DFT results

Compound, Space group, Case, Functional, Remark, Result
Ba-Pt-Ga compound BaPt5Ga2, Immm, -, r²SCAN, -, ρλ along the worst axis 24.9 ×10⁻¹⁶ Ω m²
platinum indium germanide Pt2InGe, Pmmn, -, r²SCAN, "metallic, and in good metals electrons carry most of the heat", B/G ratio 4.20; longitudinal sound velocity 3.88 km s⁻¹; v_t 1.65 km s⁻¹; average sound speed v_avg 1.87 km s⁻¹; θ_D 210 K; theoretical minimum κ_L 0.57 W m⁻¹ K⁻¹
Cs3U2O6(PO4), C2/c, -, r²SCAN, -, ⟨V_Bader⟩(Cs) 36.9 Å^3; ⟨V_Bader⟩(U) 14.8 Å^3; ⟨V_Bader⟩(P) 2.8 Å^3; ⟨V_Bader⟩(O) 17.1 Å^3
BaHLi2P, Cmcm, -, PBEsol, -, average volume per atom 17.1 Å3/atom
rubidium magnesium nickel chloride RbMgNiCl6, C2, -, r²SCAN+U+rVV10 shifted to the HSE06 gap, -, theoretical absorption onset energy minus bandgap 0.01 eV; energy at which direct absorption first reaches 10 per micrometre 1.75 eV; limiting efficiency of a 0.5-micrometre-thick solar cell based on the direct absorption spectrum 29.7 %
rock salt AgF (100) surface, Fm-3m, "outermost layer AgF, subsurface AgF", r²SCAN, -, isotropic part of the surface stress tensor (positive for tension) 1.4 N/m
titanium tungsten molybdenum boride Ti3W2MoB4, Amm2, "double counting: fixed, bands: pbesol, kelvin: 600", PBEsol+DMFT at 600 K with a fixed double counting, -, relative DMFT spectral weight of the magnetic ions at the poorer gap edge (taken as 0 for no gap or a gap set by a wide band) 0.00 %
Mg-Pd-Al-Sn compound Mg3PdAl3Sn2, P-62m, -, r²SCAN, -, magnesium electric field gradient (V_zz) -0.87 ×10²¹ V/m²; Mg-site field-gradient asymmetry parameter 0.17; modulus of the magnesium nuclear quadrupole coupling e²Qq/h 4.18 MHz; position of the highest-frequency peak in the magnesium NQR spectrum 1.25 MHz; palladium electric field gradient (V_zz) 2.13 ×10²¹ V/m²; Pd-site field-gradient asymmetry parameter 0.00
SSe5, C2, "temperature: 600, bands: hse06, carriers: holes, doping: 19", perturbation theory (r²SCAN), -, optical dielectric constant (AMSET input) 8.6
Y-Pd-Zn compound Y3Pd2Zn, P-3m1, -, r²SCAN, "metallic, and in good metals electrons carry most of the heat", B/G ratio 2.70; longitudinal sound velocity 4.29 km s⁻¹; v_t 2.13 km s⁻¹; average sound speed v_avg 2.40 km s⁻¹; θ_D 255 K; theoretical minimum κ_L 0.61 W m⁻¹ K⁻¹
AuInSi2Te6, C2/c, -, r²SCAN+rVV10, -, elastic tensor component C46 1.3 GPa
cubic BP(110) with a cubic AlAs(110) overlayer, -, -, r²SCAN+rVV10, -, ideal work of separation 1.62 J/m^2; minimum interfacial distance 2.07 Å; interface dipole barrier -1.01 eV
orthorhombic Ba2ZnBi2(011) with a cubic ZrMo2(110) overlayer, -, -, r²SCAN+rVV10, -, minimum interfacial distance 2.66 Å; interface dipole barrier 0.76 eV
C2H8Cl3CuN, P-1, -, r²SCAN+rVV10, -, average Bader charge of N -1.11 e; average Bader charge of H 0.18 e; average Bader charge of Cu 0.99 e; average Bader charge of C 0.26 e; average Bader charge of Cl -0.60 e
Sr-La-Ir compound SrLa8Ir5, C2/m, -, r²SCAN, -, ⟨V_Bader⟩(Sr) 50.3 Å^3; ⟨V_Bader⟩(La) 31.4 Å^3; ⟨V_Bader⟩(Ir) 34.2 Å^3
wolframite-type MoNiO4, -, -, r²SCAN+U, -, mean combined spin moment of each Ni atom and the polarization it induces 2 μB